1. K2Tb2US6 (space group C2/m): DFT-HSE06 (remark: 4f levels left out) calculated energy gap 2.81 eV
2. Cu2HgSiSeS2Te (space group Cm), -1.5% uniaxial strain along [100]: DFT-PBEsol calculated energy gap 0.26 eV